Calculations on orthorhombic Cd2ZnS3 [Cmc21] with HSE06 yield a cell volume V (Z = 4) of 563.5 Å³.

Calculations on tetragonal FrEuCl3 [P4/mbm] with r2SCAN+rVV10 yield a cell volume V (10 atoms) of 346.8 Å³.

Calculations on orthorhombic P4Se3S [Cmc21] with r2SCAN+D4 yield a cell volume V (32 atoms) of 906.6 Å³ and a volume per atom of 28.33 Å³.

With vdW-DF-C09, we obtain for cubic Pt3Rh [Pm-3m] a cell volume V of 59.07 Å³ and a number of atoms in the cell of 4.

Calculations on trigonal Li11Ga4C24 [P-3m1] with r²SCAN yield a cell volume V (39 atoms) of 413.0 Å³.

Calculations on W2S3Se [Pm] with PBE+D3(BJ) yield a cell volume V (6 atoms) of 107.9 Å³.

With LDA, we obtain for monoclinic Sr2BaPbS4 [P2/m] a cell volume V (8 atoms) of 217.4 Å³ and a volume per atom of 27.17 Å³.

Calculations on cubic CdAl2 [Fm-3m] with vdW-DF yield a cell volume V of 281.1 Å³ and a number of formula units Z of 4.

With r²SCAN, we obtain for hexagonal YZrSnC [P63mc] a cell volume V (Z = 2) of 159.7 Å³.

Calculations on Ta8V [I4/mmm] with MACE-MPA-0 (machine-learned potential) yield a cell volume V of 319.2 Å³, a number of formula units Z of 2 and a volume per atom of 17.73 Å³.

Calculations on monoclinic Sn2GeSiO8 [C2] with r²SCAN yield a cell volume V of 379.5 Å³ and a number of formula units Z of 2.

With PBE, we obtain for trigonal lanthanum lutetium oxide (LaLuO3) [P3m1] a cell volume V (5 atoms) of 73.57 Å³.